Calculations on MoPd6Al (P4/mmm, tetragonal) with PET-OMat-S (machine-learned potential) yield a Hill shear modulus of 74.49 GPa, a Young's modulus (Voigt–Reuss–Hill average) of 194.8 GPa, an elastic modulus C11 of 246.5 GPa, an elastic modulus C12 of 129.1 GPa, an elastic modulus C13 of 131.9 GPa and an elastic modulus C33 of 238.6 GPa.
Calculations on a neutral Pd monovacancy in Sr3PdGa10O20 (C2/m, monoclinic) (in the palladium-rich limit) with r2SCAN yield an E_f of 5.95 eV.